Computed values

r²SCAN+rVV10 predicts that the silver indium telluride AgIn2Te4 (space group I-4, tetragonal) has a hull distance of 65 meV/atom, a crystal binding energy relative to isolated atoms of 2.92 eV atom⁻¹, an electronic DOS g(E_F) of 0.62 per eV per atom, a γ_band of 10.15 mJ/(mol K²), a D_calc of 6.02 g cm⁻³ and a formation energy with SOC of -0.281 eV atom⁻¹.
r2SCAN predicts that the lanthanum cobalt germanide La3CoGe3 (space group C2/m, monoclinic) has a hull distance of 58 meV/atom, a crystal binding energy relative to isolated atoms of 4.78 eV atom⁻¹, an electronic DOS g(E_F) of 0.54 per eV per atom, a γ_band of 8.82 mJ/(mol K²) and a D_calc of 6.72 g cm⁻³.
r2SCAN predicts that the Hf-Pd-Cu-Al compound Hf3Pd2CuAl3 (space group P-62m, hexagonal) has a hull distance of 36 meV/atom, a crystal binding energy relative to isolated atoms of 5.30 eV atom⁻¹, an electronic DOS g(E_F) of 0.40 per eV per atom, a γ_band of 8.46 mJ/(mol K²), a D_calc of 9.74 g cm⁻³ and a formation energy with SOC of -0.639 eV atom⁻¹.
r2SCAN gives CoRuRh2 (space group Pmmm) a hull distance of 92 meV/atom, a crystal binding energy relative to isolated atoms of 5.40 eV atom⁻¹, an electronic DOS g(E_F) of 1.01 per eV per atom, a γ_band of 9.56 mJ/(mol K²) and a D_calc of 11.62 g cm⁻³.